| crystal | space group | theory | result |
|---|---|---|---|
| Ga12Al6Sn | R-3m | r2SCAN | energy above the ground-state hull 85 meV per atom; cohesive energy of the solid 3.01 eV per atom; N(EF) 0.33 per eV per atom; unenhanced Sommerfeld coefficient γ 15.0 mJ/(mol K²); theoretical density 5.24 g/cm3; formation energy E_f calculated with spin–orbit coupling (SOC) 0.085 eV per atom |
| Ga3SiCN3 | Pm | r2SCAN | Cv (T = 50 K) 11.2 J/(mol K); Cv (T = 100 K) 42.4 J/(mol K); Cv (T = 200 K) 94.4 J/(mol K); Cv (T = 298 K) 130.4 J/(mol K); Cv (T = 600 K) 176.0 J/(mol K); Cv (T = 1000 K) 190.4 J/(mol K) |